Calculated properties

SrAuAl2 intermetallic (space group Cmcm, orthorhombic)
functional: r²SCAN
interband contribution to ε_2 at 3 eV: 13
interband contribution to ε_2 at 5 eV: 4.5